Simulation summary

## ZnAtO3(OH) (space group Cc)
r2SCAN results
average partial charge on zinc by Bader partitioning: 1.35 e
average partial charge on astatine by Bader partitioning: 2.78 e
average partial charge on oxygen by Bader partitioning: -1.19 e
average partial charge on hydrogen by Bader partitioning: 0.61 e

## MnTi$_5$Te$_{10}$ (space group P$\bar{1}$, no. 2)
r2SCAN+rVV10 results
average partial charge on manganese by Bader partitioning: 0.93 e
average partial charge on titanium by Bader partitioning: 1.46 e
average partial charge on tellurium by Bader partitioning: -0.82 e

## Ni4S (space group P-421c)
r2SCAN results
average partial charge on nickel by Bader partitioning: 0.17 e
average partial charge on sulfur by Bader partitioning: -0.69 e

## Ac$_4$IrBr$_5$ (space group Immm, no. 71)
r2SCAN+rVV10 results
average partial charge on actinium by Bader partitioning: 1.69 e
average partial charge on iridium by Bader partitioning: -2.68 e
average partial charge on bromine by Bader partitioning: -0.82 e

## La$_2$InSbO$_7$ (space group Imma, no. 74)
r2SCAN results
average partial charge on lanthanum by Bader partitioning: 2.17 e
average partial charge on indium by Bader partitioning: 1.99 e
average partial charge on antimony by Bader partitioning: 3.04 e
average partial charge on oxygen by Bader partitioning: -1.34 e

## monoclinic UAu2Tl2Te4 (space group C2/m, No. 12)
r2SCAN+rVV10 results
average partial charge on thallium by Bader partitioning: 0.50 e
average partial charge on gold by Bader partitioning: -0.29 e
average partial charge on uranium by Bader partitioning: 1.73 e
average partial charge on tellurium by Bader partitioning: -0.54 e

## C$_5$H$_6$O$_2$S$_3$Se (space group P2$_1$/c, no. 14)
r2SCAN+rVV10 results
average partial charge on carbon by Bader partitioning: -0.22 e
average partial charge on hydrogen by Bader partitioning: 0.12 e
average partial charge on oxygen by Bader partitioning: -1.37 e
average partial charge on selenium by Bader partitioning: -0.01 e
average partial charge on sulfur by Bader partitioning: 1.05 e

## potassium pentafluorobismuthate(III) (space group Pnma, no. 62)
r2SCAN results
average partial charge on potassium by Bader partitioning: 0.90 e
average partial charge on bismuth by Bader partitioning: 2.22 e
average partial charge on fluorine by Bader partitioning: -0.80 e

## HfNb2Sb (space group Cmcm)
r2SCAN results
average partial charge on hafnium by Bader partitioning: 1.21 e
average partial charge on niobium by Bader partitioning: 0.20 e
average partial charge on antimony by Bader partitioning: -1.61 e

## Cu$_2$Au$_7$ (space group P$\bar{6}$2m, no. 189)
r2SCAN results
average partial charge on copper by Bader partitioning: 0.37 e
average partial charge on gold by Bader partitioning: -0.11 e

## La$_3$YCu$_2$ (space group Pmc2$_1$, no. 26)
r2SCAN results
average partial charge on lanthanum by Bader partitioning: 0.84 e
average partial charge on yttrium by Bader partitioning: 1.22 e
average partial charge on copper by Bader partitioning: -1.87 e

## Li3Co3(PO4)4 (space group P1)
r2SCAN+U results
average partial charge on lithium by Bader partitioning: 0.91 e
average partial charge on cobalt by Bader partitioning: 1.78 e
average partial charge on phosphorus by Bader partitioning: 3.88 e
average partial charge on oxygen by Bader partitioning: -1.47 e

## Zr$_5$CoRu$_4$ (space group P4/mmm, no. 123)
r2SCAN results
average partial charge on zirconium by Bader partitioning: 1.51 e
average partial charge on cobalt by Bader partitioning: -1.23 e
average partial charge on ruthenium by Bader partitioning: -1.58 e

## Fr2NaInAs2 (space group Ibam)
r2SCAN+rVV10 results
average partial charge on francium by Bader partitioning: 0.68 e
average partial charge on sodium by Bader partitioning: 0.80 e
average partial charge on indium by Bader partitioning: 0.65 e
average partial charge on arsenic by Bader partitioning: -1.41 e

## Fe$_2$Sn(PO$_4$)$_3$ (space group R$\bar{3}$c, no. 167)
r2SCAN+U results
average partial charge on iron by Bader partitioning: 2.05 e
average partial charge on tin by Bader partitioning: 2.10 e
average partial charge on phosphorus by Bader partitioning: 3.90 e
average partial charge on oxygen by Bader partitioning: -1.49 e

## Bi$_6$CrO$_{12}$ (space group R$\bar{3}$, no. 148)
r2SCAN results
average partial charge on bismuth by Bader partitioning: 1.97 e
average partial charge on chromium by Bader partitioning: 2.25 e
average partial charge on oxygen by Bader partitioning: -1.17 e